Simulation summary

Within PET-MAD-S 1.6 (machine-learned potential), Al4Ga3InN8 (P3m1, no. 156) is found to have a volume of the unit cell of 182.2 Å³ and a number of formula units Z of 1.

LaEuO3 (P3m1) was studied in DFT (PBEsol), where its volume of the unit cell equals 75.12 Å³ and its number of formula units Z equals 1.

delta-TaN (Fm-3m) was studied in DFT-LDA, where its volume of the unit cell (8 atoms) equals 82.21 Å³.

Within r2SCAN meta-GGA, In5P3S3 (Pmm2) is found to have a volume of the unit cell of 294.4 Å³, a number of formula units Z of 1 and a volume per atom of 26.76 Å³.

VMg2CO2 (I4/mmm, no. 139) was studied in r2SCAN meta-GGA, where its volume of the unit cell (36 atoms) equals 332.3 Å³.

Within DFT (PBE), Ge3Si (P-4m2) is found to have a volume of the unit cell of 91.91 Å³ and a number of atoms in the cell of 4.

Cu3TlS3 (Pm-3n, no. 223) was studied in r2SCAN meta-GGA, where its volume of the unit cell (Z = 2) equals 267.3 Å³.

Within r2SCAN+rVV10, Cd2BaRb2Se4 (C2/m, no. 12) is found to have a volume of the unit cell of 592.2 Å³ and a number of atoms in the cell of 18.

V2AlO5 (C2/c, no. 15) was studied in r2SCAN+U, where its volume of the unit cell equals 366.7 Å³ and its number of atoms in the cell equals 32.

scheelite lanthanum niobate was studied in HSE06 hybrid DFT, where its volume of the unit cell equals 337.7 Å³ and its number of atoms in the cell equals 24.

C6H18B3Cl6N3Pb3 (R3c, no. 161) was studied in HSE06+D3(BJ), where its volume of the unit cell (hexagonal axes) equals 3245 Å³ and its number of formula units Z equals 6.

Within OFR2, AgYSi (P6_3/mmc, no. 194) is found to have a volume of the unit cell (Z = 2) of 121.5 Å³ and a volume per atom of 20.24 Å³.

Ag6AsPTe8 (Pm, no. 6) was studied in r2SCAN meta-GGA, where its volume of the unit cell equals 493.8 Å³ and its number of atoms in the cell equals 16.

Within PET-OMAD-S+D3(BJ) (machine-learned potential), InGaS3 (Cmc21) is found to have a volume of the unit cell of 421.2 Å³ and a number of atoms in the cell of 20.

Within DFT (PBEsol), Zn2Au2Mg3 (Cmmm, no. 65) is found to have a volume of the unit cell of 236.5 Å³ and a number of formula units Z of 2.

Within r2SCAN meta-GGA, Pt2TiSc (P4/mmm, no. 123) is found to have a volume of the unit cell (4 atoms) of 67.33 Å³.

YHf5Zr10O29Cl (P1) was studied in SCAN, where its volume of the unit cell (46 atoms) equals 564.9 Å³ and its volume per atom equals 12.28 Å³.

Within vdW-DF2, CaMgB8 (Pmn21) is found to have a volume of the unit cell (20 atoms) of 191.7 Å³ and a volume per atom of 9.587 Å³.

PtRh (R-3m, no. 166) was studied in PET-OMAD-S (machine-learned potential), where its volume of the unit cell (hexagonal axes) equals 85.19 Å³ and its number of formula units Z equals 3.

GeSb2Se2Te2 (R-3m) was studied in DFT (PBEsol), where its volume of the unit cell (hexagonal axes) equals 552.7 Å³ and its number of formula units Z equals 3.

Sr3Mn2O8 (Cm, no. 8) was studied in r2SCAN+U, where its volume of the unit cell (26 atoms) equals 321.9 Å³.

Ag5PS4I2 (Amm2) was studied in r2SCAN meta-GGA, where its volume of the unit cell (24 atoms) equals 583.5 Å³.

Zn4Ru2Sc3 (C2/m, no. 12) was studied in r2SCAN+SOC, where its volume of the unit cell equals 298.1 Å³ and its number of formula units Z equals 2.

Mg2Sc2Si2O (I4/mmm) was studied in SevenNet-l3i5 (machine-learned potential), where its volume of the unit cell (14 atoms) equals 253.2 Å³.

Within DFT-LDA, AlNb2N (P6_3/mmc, no. 194) is found to have a volume of the unit cell of 109.4 Å³ and a number of atoms in the cell of 8.

Within DFT (PBE), YCaB8 (Cmmm, no. 65) is found to have a volume of the unit cell of 411.2 Å³ and a number of formula units Z of 4.

Within DFT (PBEsol), ZnHg4SSeTe3 (Cm) is found to have a volume of the unit cell of 595.6 Å³, a number of atoms in the cell of 20 and a volume per atom of 29.78 Å³.

Within r2SCAN+rVV10, RbCaI3 (Pnma) is found to have a volume of the unit cell (20 atoms) of 816.0 Å³ and a volume per atom of 40.80 Å³.

Mo3N3H (P321, no. 150) was studied in r2SCAN meta-GGA, where its volume of the unit cell (Z = 6) equals 404.9 Å³ and its volume per atom equals 9.640 Å³.

Within r2SCAN meta-GGA, zinc diphosphide (ZnP2) (Pna2_1, no. 33) is found to have a volume of the unit cell of 235.9 Å³, a number of atoms in the cell of 12 and a volume per atom of 19.66 Å³.

Within r2SCAN meta-GGA, hcp tantalum metal (P6_3/mmc, no. 194) is found to have a volume of the unit cell of 37.06 Å³ and a number of atoms in the cell of 2.

WNbO5 (P4/nmm, no. 129) was studied in r2SCAN meta-GGA, where its volume of the unit cell equals 198.2 Å³, its number of formula units Z equals 2 and its volume per atom equals 14.16 Å³.